First-principles data

Q: What does r²SCAN give for CrN2Zn(100) surface (space group Pna21) (terminated by CrN2Zn over CrN2Zn)?
A: The work function is 3.93 eV.

Q: What does WC give for In4MgNi2(10-11) surface (space group R-3m) (11.1 Å film)?
A: The work function is 3.78 eV.